compound & symmetry & theory & result \\
\hline
CaScB4 & P6/mmm & rev-vdW-DF2 & cell volume 65.87 Å³; number of atoms in the cell 6 \\
Ca3Fe2O12Re2 & P1, #1 & DFT (r2SCAN) & cell volume (Z = 1) 222.3 Å³ \\
chalcopyrite cadmium silicon phosphide & - & MS1 & cell volume 341.6 Å³; number of atoms in the cell 16; volume per atom 21.35 Å³ \\
InSb4ScSr3 & Pnnm, #58 & hybrid DFT (HSE06) & cell volume 1202 Å³; number of atoms in the cell 36 \\
tetragonal zircon bismuth vanadate & I41/amd, #141 & DFT (r2SCAN) & cell volume 344.8 Å³; number of formula units Z 4 \\
CrMoO6 & P4/mmm, #123 & MACE-MPA-0 (machine-learned potential) & cell volume (Z = 1) 109.3 Å³ \\
La2Pt2Te & I4/mmm, #139 & r2SCAN+rVV10 & cell volume (10 atoms) 263.4 Å³ \\
AgH2InP2Sr2 & Pccm, #49 & DFT (r2SCAN) & cell volume 314.6 Å³; number of atoms in the cell 16 \\
InY3Al2N6 & P3m1 & DFT-PBEsol & cell volume 179.2 Å³; number of atoms in the cell 12 \\
Ti3NbNi2 & P4/mmm & PET-OMat-S (machine-learned potential) & cell volume (6 atoms) 89.47 Å³ \\
Br6Cs2KP & P21/c, #14 & r2SCAN+rVV10 & cell volume 710.0 Å³; number of atoms in the cell 20 \\
As2Ga3Sb & P3m1, #156 & DFT-PBE & cell volume 155.9 Å³; number of formula units Z 1 \\
S3SnZn & R-3, #148 & rev-vdW-DF2 & cell volume (hexagonal axes) 646.2 Å³; number of atoms in the cell 30 \\
ordered CoGe0.25Si0.75 & P21, #4 & DFT-PBE & cell volume (16 atoms) 180.1 Å³ \\
SiO2 & P6222 & DFT (r2SCAN) & cell volume (9 atoms) 122.8 Å³ \\
Ge7P12Ra & R-3, #148 & DFT (r2SCAN) & cell volume (hexagonal axes, Z = 3) 1327 Å³ \\
P2O3 & P21 & HSE06+D3 & cell volume 933.1 Å³; number of atoms in the cell 70 \\
bismuth oxyfluoride (BiOF) & P4/nmm, #129 & DFT (r2SCAN) & cell volume (Z = 2) 79.98 Å³ \\
C15H17N5O2 & P-1, #2 & r2SCAN+rVV10 & cell volume (Z = 2) 706.7 Å³; volume per atom 9.060 Å³ \\
ZrPt2Ga & P42/mmc & r2SCAN+SOC & cell volume 266.3 Å³; number of formula units Z 4; volume per atom 16.64 Å³ \\
Cu3Pd4Sn2 & C2/m, #12 & hybrid DFT (HSE06) & cell volume (18 atoms) 272.2 Å³ \\
As2CaCd2 & P-3m1, #164 & DFT-PBEsol & cell volume (Z = 1) 117.6 Å³; volume per atom 23.52 Å³ \\
CIn3 & P21/c, #14 & DFT (r2SCAN) & cell volume 724.8 Å³; number of formula units Z 8 \\
Cl8MnRbSn2 & P-1, #2 & r2SCAN+U+rVV10 & cell volume (12 atoms) 325.4 Å³ \\